Ta₂Nb₄MoW₅ [I4/mmm, No. 139] by PET-OMAD-S (machine-learned potential) => unit cell volume (Z = 2) 395.9 Å³